First-principles data

Zr5Ru6Ga (Immm, orthorhombic) by DFT-r2SCAN -> volume of the unit cell 400.6 Å³, number of formula units Z 2, volume per atom 16.69 Å³